Calculated properties

| Formula | Symmetry | Method | Result |
|---|---|---|---|
| tetragonal LiPtCrO4 | P4_122 | r2SCAN+U | density 7.00 g/cm³; energy above competing phases -40 meV/atom |
| Sr2ZnMoO6 | I4/m | DFT (r2SCAN) | field gradient Vzz (Sr) -4.48 ×10²¹ V/m²; field gradient's asymmetry (Sr) 0.00; quadrupole coupling size (Sr) 33.0 MHz; highest NQR line (Sr) 5.50 MHz; field gradient Vzz (Zn) 0.65 ×10²¹ V/m²; field gradient's asymmetry (Zn) 0.00 |